Calculated properties

crystal	symmetry	functional	remark	result
MgBe2Te3	Cmc21	r2SCAN+rVV10	-	unit cell volume 615.8 Å³; number of formula units Z 4; volume per atom 25.66 Å³
Tm5Al2Si	I4/mcm	r²SCAN	-	unit cell volume 765.8 Å³; number of atoms in the cell 32; volume per atom 23.93 Å³
Rh5Ni	P4/mmm	r²SCAN	-	unit cell volume 79.22 Å³; number of atoms in the cell 6
CaMg3Se4	Cm	TM	-	volume of the unit cell (Z = 2) 446.4 Å³; volume per atom 27.90 Å³
NiRu6Al	P4/mmm	PBEsol	-	conventional cell volume (8 atoms) 104.7 Å³
orthorhombic CaZrO3	-	r2SCAN+U	-	unit cell volume (Z = 4) 258.0 Å³
Pb3Sn3S4Se2	P3m1	LAK	doubtful: it relaxed to a cell whose proportions differ from the given one's by over 8%	unit cell volume 357.8 Å³; number of atoms in the cell 12
Pt2AgGa	P4/mmm	HSE06	-	volume of the conventional unit cell (4 atoms) 61.75 Å³